Simulation summary

According to PBEsol, AuGa2 (Fm-3m) has a conventional cell volume (12 atoms) of 225.4 Å³.

According to MACE-MPA-0 (machine-learned potential), Na3LiO2 (Pn-3m) has a conventional cell volume of 159.8 Å³, a number of atoms in the cell of 12 and a volume per atom of 13.32 Å³.

At the r2SCAN level, Ca3Mg2Al4Si4P2 (C2/m) shows a conventional cell volume of 1276 Å³ and a number of atoms in the cell of 60.

According to r²SCAN+rVV10, NaLaS2 (I4_1/amd) has a conventional cell volume (16 atoms) of 401.9 Å³.

At the MACE-MPA-0 (machine-learned potential) level, Pb2SSe (P3m1) shows a conventional cell volume of 140.9 Å³ and a number of formula units Z of 1.

At the PET-OMat-S (machine-learned potential) level, Fe2PdCu (P3m1) shows a conventional cell volume of 51.62 Å³, a number of formula units Z of 1 and a volume per atom of 12.90 Å³.

At the PBEsol level, Li3AgBr4 (I-42m) shows a conventional cell volume (16 atoms) of 407.5 Å³.

According to r2SCAN, CsLi6Ti12B32 (P6/mmm) has a conventional cell volume (51 atoms) of 514.6 Å³.

According to PET-MAD-S 1.6 (machine-learned potential), MgScCuP2 (P3m1) has a conventional cell volume of 88.19 Å³ and a number of atoms in the cell of 5.

According to PBEsol, Ca3Mg (Pm-3m) has a conventional cell volume of 141.0 Å³, a number of atoms in the cell of 4 and a volume per atom of 35.26 Å³.

At the PET-OMat-S (machine-learned potential) level, cubic ScPb2TaO6 (Fm-3m) shows a conventional cell volume of 551.7 Å³ and a number of formula units Z of 4.

At the r²SCAN+D3(BJ) level, Ga2SeS (R3m) shows a conventional cell volume (hexagonal axes) of 276.4 Å³ and a number of atoms in the cell of 12.

According to r²SCAN+rVV10, CaTeO3 (P2_1) has a conventional cell volume of 496.8 Å³ and a number of atoms in the cell of 30.

According to PBE, In4SiGe3O14 (R-3m) has a conventional cell volume (hexagonal axes) of 704.0 Å³ and a number of formula units Z of 3.

At the PBEsol level, BaCaAs2 (P-6m2) shows a conventional cell volume of 121.5 Å³ and a number of formula units Z of 1.

According to PET-OMat-S+D3(BJ) (machine-learned potential), Li3TaNb2Co3Al3 (Imm2) has a conventional cell volume (Z = 2) of 305.3 Å³ and a volume per atom of 12.72 Å³.